Calculated properties

Crystal & Space group & Method & Result \\
\hline
rhombohedral ordered Mg$_{0.5}$Zn$_{0.5}$Te & R3m & DFT (PBEsol) & cell volume V (hexagonal axes) 365.7 Å³; number of atoms in the cell 12 \\
zircon-type EuVO$_4$ & - & vdW-DF2 & unit cell volume 361.7 Å³; number of formula units Z 4; volume per atom 15.07 Å³ \\
Fe4Pt & I4/m & DFT (r2SCAN) & unit cell volume (Z = 2) 126.1 Å³; volume per atom 12.61 Å³ \\
orthorhombic Fe$_3$PtPdNi intermetallic & Amm2 & SevenNet-0 (machine-learned potential) & volume of the conventional unit cell 314.4 Å³; number of atoms in the cell 24; volume per atom 13.10 Å³ \\
tetragonal chromium germanide (Cr$_2$Ge) & P4/nmm & DFT (r2SCAN) & unit cell volume 90.72 Å³; number of atoms in the cell 6 \\
monoclinic Al(OH)$_2$Cl·2H$_2$O & C2/c & r2SCAN+rVV10 & cell volume (Z = 4) 484.8 Å³ \\
TiWO4 & C2/m & SevenNet-0 (machine-learned potential) & conventional cell volume 325.3 Å³; number of atoms in the cell 24 \\
monoclinic Nb$_5$Rh intermetallic & P2/m & DFT (r2SCAN) & cell volume V 103.1 Å³; number of formula units Z 1 \\
hexagonal LaCoZn intermetallic & P$\bar{6}$2m & DFT (PBEsol) & unit cell volume 164.8 Å³; number of atoms in the cell 9 \\
monoclinic MoAl$_3$ intermetallic & C2/m & DFT (r2SCAN) & unit cell volume 479.0 Å³; number of formula units Z 8 \\
orthorhombic KSnAsTe & Pca2$_1$ & DFT (r2SCAN) & unit cell volume 586.2 Å³; number of atoms in the cell 16 \\
rhombohedral Mg$_4$SnSSe$_4$ & R3m & hybrid DFT (HSE06) & cell volume (hexagonal axes, Z = 3) 638.7 Å³ \\
thortveitite-type In2Ge2O7 & C2/m & SCAN+rVV10 & volume of the conventional unit cell (22 atoms) 283.7 Å³ \\
GeSe & Pmmn & optB86b-vdW & conventional cell volume 90.08 Å³; number of formula units Z 2 \\
SrPdP & P63/mmc & DFT (r2SCAN) & unit cell volume 132.2 Å³; number of atoms in the cell 6 \\
triclinic C$_{14}$H$_{13}$IN$_2$O$_3$ & P$\bar{1}$ & r2SCAN+rVV10 & conventional cell volume (66 atoms) 667.9 Å³; volume per atom 10.12 Å³ \\
monoclinic Ta$_3$Ir$_2$PdGaAlIn & Pm & PET-OMAD-S (machine-learned potential) & volume of the unit cell 143.1 Å³; number of formula units Z 1 \\
monoclinic BiSbSTe$_2$ & C2/m & PET-OMAD-S+D3(BJ) (machine-learned potential) & conventional cell volume 576.3 Å³; number of atoms in the cell 20; volume per atom 28.81 Å³ \\
tetragonal CsRbH$_2$Br$_4$ & I422 & vdW-DF3-opt2 & unit-cell volume 505.5 Å³; number of formula units Z 2 \\
K3YAs2O6 & P-3m1 & DFT (r2SCAN) & unit cell volume 207.6 Å³; number of atoms in the cell 12 \\
AlGaNAs & Pmm2 & DFT (PBEsol) & unit cell volume (4 atoms) 64.14 Å³ \\
Y2MoN3 & Pm & DFT (r2SCAN) & unit cell volume 926.6 Å³; number of atoms in the cell 72 \\
LaFe2Si2 & I4/mmm & CHGNet 0.3.0 (machine-learned potential) & conventional cell volume 166.0 Å³; number of atoms in the cell 10; volume per atom 16.60 Å³ \\
rocksalt NbC & Fm$\bar{3}$m & DFT (PBEsol) & unit-cell volume 87.99 Å³; number of atoms in the cell 8; volume per atom 11.00 Å³ \\
Hf2Ni2GaBi & P-4m2 & PET-OMat-S+D3(BJ) (machine-learned potential) & cell volume V 108.0 Å³; number of atoms in the cell 6; volume per atom 17.99 Å³ \\
orthorhombic yttrium manganese germanide (Y$_4$MnGe$_8$) & Pmm2 & DFT (r2SCAN) & conventional cell volume 270.0 Å³; number of formula units Z 1; volume per atom 20.77 Å³ \\
orthorhombic Ca$_{12}$Si$_3$O$_{16}$(OH)$_4$ & P2$_1$2$_1$2 & DFT (r2SCAN) & volume of the unit cell 948.5 Å³; number of atoms in the cell 78; volume per atom 12.16 Å³ \\
orthorhombic ordered Mg$_{0.5}$Hg$_{0.5}$S & Pmn2$_1$ & DFT (r2SCAN) & unit cell volume 180.6 Å³; number of atoms in the cell 8 \\
monoclinic MnRu$_3$Ir$_2$ intermetallic & P2/m & DFT (PBEsol) & cell volume (6 atoms) 79.48 Å³; volume per atom 13.25 Å³ \\
TlScCl2F4 & C2/m & DFT (r2SCAN) & unit cell volume 287.4 Å³; number of formula units Z 2 \\
tetragonal K$_3$O$_4$F & I4/mmm & AM05 & conventional cell volume 286.0 Å³; number of formula units Z 2; volume per atom 17.87 Å³ \\
MgPd6Cu2 & P42/mnm & DFT (r2SCAN) & cell volume (18 atoms) 256.9 Å³; volume per atom 14.27 Å³ \\